When La3N2S in P-3m1 is calculated with DFT (r2SCAN), the energy above hull is 0.0 meV/atom, the cohesive energy is 5.91 eV/atom, the states at Fermi level is 0.22 per eV per atom, the unenhanced Sommerfeld coefficient is 3.12 mJ/(mol K²) and the density is 6.36 g/cm³.
We ran PBEsol+DMFT on Ni1 Pd6 in C2/m and found that its electronic heat capacity coefficient γ is 42.546 mJ/(mol K²).
When TiRh in P4/mmm is calculated with DFT (r2SCAN), the energy above hull is 24 meV/atom, the cohesive energy is 5.85 eV/atom, the states at Fermi level is 1.12 per eV per atom, the unenhanced Sommerfeld coefficient is 5.28 mJ/(mol K²) and the density is 8.50 g/cm³. As measured, TiRh (phase not stated) has a Sommerfeld coefficient of 4.92 mJ/(mol K²) (low-temperature specific heat) and a density of 8.31 g/cm³.
When Ba3GaPu2O9 in P-3m1 is calculated with DFT (r2SCAN), the energy above hull is 29 meV/atom, the cohesive energy is 5.76 eV/atom, the states at Fermi level is 0.21 per eV per atom, the unenhanced Sommerfeld coefficient is 7.3 mJ/(mol K²), the density is 8.16 g/cm³ and the formation energy with spin-orbit coupling is -3.066 eV/atom.
When Ag4Au4In in I4/mmm is calculated with DFT (r2SCAN), the vibrational entropy (50 K) is 86.4 J/(mol K), the vibrational entropy (100 K) is 201.6 J/(mol K), the vibrational entropy (200 K) is 344.7 J/(mol K), the vibrational entropy (298 K) is 432.0 J/(mol K), the vibrational entropy (600 K) is 587.7 J/(mol K) and the vibrational entropy (1000 K) is 702.0 J/(mol K).
When Ca2AgAl7 in P-4m2 is calculated with DFT (r2SCAN), the energy above hull is 28 meV/atom, the cohesive energy is 3.47 eV/atom, the states at Fermi level is 0.22 per eV per atom, the unenhanced Sommerfeld coefficient is 5.2 mJ/(mol K²) and the density is 3.02 g/cm³.
We ran DFT (r2SCAN) on Ba2 Cu5 Si4 in C2/m and found that its energy above hull is 56 meV/atom, its cohesive energy is 4.11 eV/atom, its states at Fermi level is 0.31 per eV per atom, its unenhanced Sommerfeld coefficient is 8.0 mJ/(mol K²) and its density is 5.42 g/cm³.
We ran PET-OMAD-S (machine-learned potential) on Ag1 La1 Mg1 P2 in P3m1 and found that its lowest optical phonon at the zone centre (negative if imaginary) is 92.41 cm⁻¹, its mean linear thermal expansion coefficient at 300 K is 13.66 10⁻⁶/K, its thermal expansion coefficient across the c axis at 300 K is 13.04 10⁻⁶/K, its thermal expansion coefficient along the c axis at 300 K is 14.89 10⁻⁶/K, its mean Grüneisen parameter at 300 K is 1.710 and its heat capacity at constant pressure at 300 K is 118.35 J/(mol K).